DFT results

## CoFeSe3 (space group P21/m)
r2SCAN+rVV10 results
formation energy per atom: -0.30 eV/atom

## Nb4Ta3 (space group I4/mmm, No. 139)
DFT (r2SCAN) results
lowest optical phonon frequency at Γ (imaginary shown as negative): 37.09 cm-1